Within the Bethe-Salpeter equation (on r²SCAN's bands), WOSCl₆ [C2] is found to have a S1 exciton binding energy (BSE) of 0.634 eV, a first bright exciton energy above S1 of 0.000 meV, a first bright exciton's total oscillator strength of 0.61 per nm³, a f_osc (first bright exciton, optimal polarization) of 1.8 per nm³ and an exciton singlet–triplet splitting of 35.3 meV. Ba₂NiPtO₆ [P3̄m1] was studied in the Bethe-Salpeter equation (on r²SCAN's bands), where its S1 exciton binding energy (BSE) equals 1.080 eV, its first bright exciton energy above S1 equals 316 meV, its first bright exciton's total oscillator strength equals 0.20 per nm³, its f_osc (first bright exciton, optimal polarization) equals 0.3 per nm³ and its exciton singlet–triplet splitting equals 368.1 meV. Within the Bethe-Salpeter equation (on r²SCAN's bands), SbOCl [Pnma] is found to have a S1 exciton binding energy (BSE) of 0.742 eV, a first bright exciton energy above S1 of 0.000 meV, a first bright exciton's total oscillator strength of 1.76 per nm³, a f_osc (first bright exciton, optimal polarization) of 5.3 per nm³ and an exciton singlet–triplet splitting of 605.8 meV. Kurrol's salt KPO₃ (gap: G0W0) was studied in the Bethe-Salpeter equation (on r²SCAN's bands), where its S1 exciton binding energy (BSE) equals 1.462 eV, its first bright exciton energy above S1 equals 0.000 meV, its offset above S1 of the lowest singlet exciton that is not optically dark equals 0.000 meV, its first bright exciton's total oscillator strength equals 0.12 per nm³, its f_osc (first bright exciton, optimal polarization) equals 0.4 per nm³ and its exciton singlet–triplet splitting equals 240.2 meV. Within the Bethe-Salpeter equation (on r²SCAN's bands), YSiF₇ [P2₁] is found to have a S1 exciton binding energy (BSE) of 3.005 eV and an exciton singlet–triplet splitting of 74.3 meV. PdBrF [P2₁] was studied in the Bethe-Salpeter equation (on r²SCAN's bands), where its S1 exciton binding energy (BSE) equals 0.658 eV and its exciton singlet–triplet splitting equals 395.3 meV. CaO [P6₃/mmc] was studied in the Bethe-Salpeter equation (on r²SCAN's bands), where its S1 exciton binding energy (BSE) equals 0.737 eV, its first bright exciton energy above S1 equals 144 meV, its offset above S1 of the lowest singlet exciton that is not optically dark equals 144 meV, its first bright exciton's total oscillator strength equals 1.76 per nm³, its f_osc (first bright exciton, optimal polarization) equals 5.3 per nm³ and its exciton singlet–triplet splitting equals 40.0 meV. KBa₂Se₂Cl [P3m1] was studied in the Bethe-Salpeter equation (on r²SCAN's bands), where its S1 exciton binding energy (BSE) equals 0.481 eV, its first bright exciton energy above S1 equals 3 meV, its first bright exciton's total oscillator strength equals 0.27 per nm³ and its exciton singlet–triplet splitting equals 53.7 meV. Within the Bethe-Salpeter equation (on r²SCAN's bands), beta-SbO2 [C2/c] is found to have a S1 exciton binding energy (BSE) of 0.332 eV, a first bright exciton energy above S1 of 318 meV and an exciton singlet–triplet splitting of 56.1 meV. CsCuO₂ [Immm] was studied in the Bethe-Salpeter equation (on r²SCAN's bands), where its S1 exciton binding energy (BSE) equals 1.967 eV, its first bright exciton energy above S1 equals 1396 meV, its offset above S1 of the lowest singlet exciton that is not optically dark equals 1396 meV, its first bright exciton's total oscillator strength equals 7.46 per nm³, its f_osc (first bright exciton, optimal polarization) equals 22.4 per nm³ and its exciton singlet–triplet splitting equals 608.8 meV. Within the Bethe-Salpeter equation (on r²SCAN's bands), CsB(OH)₄·2H₂O [C2] (gap: G0W0) is found to have a S1 exciton binding energy (BSE) of 1.161 eV, a first bright exciton energy above S1 of 140 meV, an offset above S1 of the lowest singlet exciton that is not optically dark of 140 meV, a first bright exciton's total oscillator strength of 0.13 per nm³, a f_osc (first bright exciton, optimal polarization) of 0.4 per nm³ and an exciton singlet–triplet splitting of 164.0 meV. Ruddlesden-Popper Ba2ZrO4 [I4/mmm] was studied in the Bethe-Salpeter equation (on r²SCAN's bands), where its S1 exciton binding energy (BSE) equals 0.457 eV, its first bright exciton energy above S1 equals 228 meV, its offset above S1 of the lowest singlet exciton that is not optically dark equals 95 meV, its first bright exciton's total oscillator strength equals 0.85 per nm³, its f_osc (first bright exciton, optimal polarization) equals 1.3 per nm³ and its exciton singlet–triplet splitting equals 6.6 meV. Ba₂NiTiO₆ [R3̄m] was studied in the Bethe-Salpeter equation (on r²SCAN's bands), where its S1 exciton binding energy (BSE) equals 1.374 eV, its offset above S1 of the lowest singlet exciton that is not optically dark equals 546 meV and its exciton singlet–triplet splitting equals 404.4 meV. Within the Bethe-Salpeter equation (on r²SCAN's bands), ferroelectric LiNbO₃ [R3c] is found to have a S1 exciton binding energy (BSE) of 0.822 eV, a first bright exciton energy above S1 of 138 meV, a first bright exciton's total oscillator strength of 0.19 per nm³, a f_osc (first bright exciton, optimal polarization) of 0.3 per nm³ and an exciton singlet–triplet splitting of 266.2 meV. GeSF₂ [Cmc2₁] was studied in the Bethe-Salpeter equation (on r²SCAN's bands), where its S1 exciton binding energy (BSE) equals 1.995 eV, its first bright exciton energy above S1 equals 1543 meV, its first bright exciton's total oscillator strength equals 5.98 per nm³, its f_osc (first bright exciton, optimal polarization) equals 18.0 per nm³ and its exciton singlet–triplet splitting equals 380.8 meV. Within the Bethe-Salpeter equation (on r²SCAN's bands), BaSnBr₂F₂ [P4mm] is found to have a S1 exciton binding energy (BSE) of 0.346 eV, a first bright exciton energy above S1 of 0.000 meV, a first bright exciton's total oscillator strength of 0.48 per nm³, a f_osc (first bright exciton, optimal polarization) of 1.4 per nm³ and an exciton singlet–triplet splitting of 344.7 meV.